Calculated properties

When valence-band holes in orthorhombic Y4O4S3 (Amm2) is calculated with HSE06 + SOC, the S (900 K, doping 1e+18 cm⁻³) is 668 uV/K, the S (900 K, doping 1e+19 cm⁻³) is 470 uV/K, the S (900 K, doping 1e+20 cm⁻³) is 277 uV/K and the S (900 K, doping 1e+21 cm⁻³) is 115 uV/K. We ran DFT (r2SCAN) on tetragonal RuFeLa2As2O2 (P-4m2) and found that its La 5d partial density of states at the Fermi level per eV per La atom is 0.028, its La 4f partial density of states at the Fermi level per eV per La atom is 0.006, its Fe 3d partial density of states at the Fermi level per eV per Fe atom is 0.18, its Ru 4d partial density of states at the Fermi level per eV per Ru atom is 0.16, its As 4s partial density of states at the Fermi level per eV per As atom is 0.001 and its As 4p partial density of states at the Fermi level per eV per As atom is 0.044. When monoclinic Al2Cu2Ba3F16 (P21) is calculated with DFT (r2SCAN), the ΔE_hull is 0.0 meV atom⁻¹, the cohesive energy is 5.04 eV atom⁻¹ and the density is 4.82 g cm⁻³. When monoclinic ScAgSrSe3 (P21/m) is calculated with DFT (r2SCAN), the effective longitudinal optical phonon frequency is 27 meV. When triclinic K4Mo3O7(O2)4·2H2O (P-1) is calculated with DFT (r2SCAN), the formation energy per atom is -1.6 eV atom⁻¹. When rhombohedral CeHI2 (R3m) is calculated with mTASK, the maximum local spin moment is 0.986 Bohr magnetons. When monoclinic RhCa2F8 (C2/m) is calculated with DFT (r2SCAN), the μ_0M_s is 0.079 T. We ran DFT (r2SCAN) on trigonal Pd2TlS3 (P-3m1) and found that its volume per atom is 22 Å3/atom.